Computed values

We ran r2SCAN+rVV10 shifted to the HSE06 gap on CsRbSiSe2S [C2/m] and found that its refractive index along the b axis at 589 nm is 1.93, its refractive index at 589 nm at 60° to the c axis is 2.06 and its principal refractive index at 589 nm (23° from a) is 2.10.